First-principles data

Q: What does DFT-PBEsol give for K4CuP2 (space group R-3m)?
A: The unit-cell volume (hexagonal axes, 21 atoms) is 680.6 Å³ and the volume per atom is 32.41 Å³.

Q: What does Stillinger-Weber (force field) give for Zn2Cd4Se3Te3 (space group Cm)?
A: The unit-cell volume is 693.5 Å³ and the number of atoms in the cell is 24.

Task: estimate the DFT-r2SCAN result for Ti<sub>6</sub>Fe<sub>7</sub> intermetallic (space group I4/mmm).
Answer: unit-cell volume 331.8 Å³ and number of atoms in the cell 26

Q: What does DFT-r2SCAN give for Mn4Co8AlSi3 (space group Pm-3m)?
A: The unit-cell volume (Z = 1) is 175.7 Å³.

Task: estimate the PET-OMat-S (machine-learned potential) result for zinc telluride (ZnTe).
Answer: unit-cell volume 236.4 Å³ and number of formula units Z 4

Task: estimate the r²SCAN+rVV10 result for AuP (gold phosphide) (space group P2<sub>1</sub>/c).
Answer: unit-cell volume (Z = 4) 181.7 Å³

Task: estimate the SevenNet-0 (machine-learned potential) result for cubic strontium chloride.
Answer: unit-cell volume (12 atoms) 350.5 Å³ and volume per atom 29.21 Å³

Task: estimate the DFT-r2SCAN result for Pt<sub>4</sub>CuGaGe (platinum copper gallium germanide) (space group P4/mmm).
Answer: unit-cell volume (Z = 1) 105.6 Å³

Q: What does DFT-PBEsol give for Ge<sub>2</sub>O (space group P-3m1)?
A: The unit-cell volume is 42.25 Å³ and the number of formula units Z is 1.

Task: estimate the r²SCAN+rVV10 result for GeSi<sub>3</sub>As (space group P-3m1).
Answer: unit-cell volume 215.4 Å³, number of atoms in the cell 10 and volume per atom 21.54 Å³

Task: estimate the SevenNet-l3i5 (machine-learned potential) result for V2CoNiSi2 (space group P-4m2).
Answer: unit-cell volume 81.07 Å³ and number of atoms in the cell 6

Task: estimate the MACE-MPA-0 (machine-learned potential) result for LaBi (space group Fm-3m).
Answer: unit-cell volume 297.5 Å³ and number of formula units Z 4